Computed values

crystal, symmetry, method, elastic bulk modulus [GPa]
BiMg2O2(AsO4), Cmcm, DFT-r2SCAN, 86